Calculated properties

With r²SCAN, we obtain for RbV2AsO8 (space group P-3) a unit cell volume (Z = 1) of 179.4 Å³.
Calculations on Ag3Se4Cl (space group C2) with HSEsol yield a cell volume V (Z = 2) of 397.4 Å³.
Calculations on Y2O3 (space group R-3c) with r²SCAN yield a cell volume (hexagonal axes, Z = 6) of 437.0 Å³.
With GGA-PBE, we obtain for SnSi2CGe2 (space group Cm) a volume of the conventional unit cell (Z = 2) of 231.5 Å³.
Calculations on Y6C2Bi3 (space group I4/mmm) with r²SCAN+rVV10 yield a unit cell volume of 575.7 Å³, a number of formula units Z of 2 and a volume per atom of 26.17 Å³.
Calculations on HfZr3O8 (space group I-42m) with GGA-PBE yield a conventional cell volume (24 atoms) of 276.9 Å³.
Calculations on In2Al3N2Sb3 (space group R3m) with LDA yield a volume of the unit cell (hexagonal axes, 30 atoms) of 667.8 Å³.
With PET-OMAD-S (machine-learned potential), we obtain for FeB-type TiSi a cell volume V of 116.0 Å³ and a number of atoms in the cell of 8.
Calculations on ordered Sc0.5Al0.25In0.25N (space group Cm) with r²SCAN+D3(BJ) yield a cell volume (16 atoms) of 173.1 Å³ and a volume per atom of 10.82 Å³.
Calculations on AlB5N6 (space group P3m1) with GGA-PBEsol yield a volume of the conventional unit cell (12 atoms) of 79.32 Å³ and a volume per atom of 6.610 Å³.
With GGA-PBE, we obtain for Sn3Si5 (space group R3m) a unit cell volume (hexagonal axes) of 622.6 Å³, a number of formula units Z of 3 and a volume per atom of 25.94 Å³.
With r²SCAN, we obtain for Ti3Rh (space group Immm) a unit cell volume (8 atoms) of 124.9 Å³.
With LDA, we obtain for In2Te (space group R-3m) a unit cell volume (hexagonal axes) of 514.6 Å³ and a number of atoms in the cell of 18.
With LDA, we obtain for AgAl3 (space group P-6m2) a volume of the conventional unit cell (4 atoms) of 63.64 Å³.
Calculations on Na5Al3F14 (space group P4/mnc) with r²SCAN yield a unit cell volume (Z = 2) of 499.0 Å³.
Calculations on zircon-type TbVO4 with PBE+U yield a unit-cell volume of 333.8 Å³, a number of formula units Z of 4 and a volume per atom of 13.91 Å³.
Calculations on TaWNi3Cu (space group R3m) with MACE-MPA-0 (machine-learned potential) yield a volume of the conventional unit cell (hexagonal axes, 18 atoms) of 228.5 Å³.
Calculations on La2MgPb (space group Fm-3m) with GGA-PBEsol yield a unit cell volume (Z = 4) of 480.8 Å³.
With vdW-DF, we obtain for NbWSe3Te (space group P3m1) a conventional cell volume of 153.2 Å³ and a number of atoms in the cell of 6.
Calculations on Ag2HfS2Se (space group C2/m) with PET-OMat-S (machine-learned potential) yield a unit cell volume of 568.7 Å³ and a number of formula units Z of 4.
With EAM (force field), we obtain for PdCo2 (space group Immm) a unit cell volume of 75.48 Å³, a number of formula units Z of 2 and a volume per atom of 12.58 Å³.
With optB86b-vdW, we obtain for Zr2SnC MAX phase (space group P6_3/mmc) a conventional cell volume (Z = 2) of 143.2 Å³.
With PET-MAD-S 1.6+D3(BJ) (machine-learned potential), we obtain for Sc3Al2GaN6 (space group P3m1) a cell volume V of 148.9 Å³ and a number of formula units Z of 1.
Calculations on Ba2SiSe4 (space group P2_1/m) with MACE-MPA-0 (machine-learned potential) yield a volume of the conventional unit cell (14 atoms) of 444.7 Å³ and a volume per atom of 31.76 Å³.
With r²SCAN+rVV10, we obtain for Sr4Nb3O10 (space group I4/mmm) a unit-cell volume of 463.8 Å³ and a number of atoms in the cell of 34.
With r²SCAN, we obtain for Nd3P2Te (space group P-3m1) a unit cell volume (6 atoms) of 166.7 Å³ and a volume per atom of 27.78 Å³.
Calculations on Y2ScAsN4 (space group Pmm2) with PET-OMat-S (machine-learned potential) yield a unit cell volume of 124.9 Å³ and a number of atoms in the cell of 8.
Calculations on Nb7Mo (space group P4/mmm) with r²SCAN+SOC yield a volume of the conventional unit cell of 141.3 Å³, a number of atoms in the cell of 8 and a volume per atom of 17.66 Å³.
With HISS, we obtain for monoclinic AlNbO4 (space group C2/m) a unit-cell volume (Z = 4) of 277.0 Å³.
With EAM (force field), we obtain for Ti3MoCu2 (space group P-3m1) a unit cell volume of 93.98 Å³ and a number of atoms in the cell of 6.
Calculations on CuSc2B4O10 (space group P2_1/c) with r²SCAN yield a unit cell volume (34 atoms) of 285.3 Å³.
Calculations on L12 AlCu3 with r²SCAN yield a cell volume V (4 atoms) of 48.30 Å³ and a volume per atom of 12.07 Å³.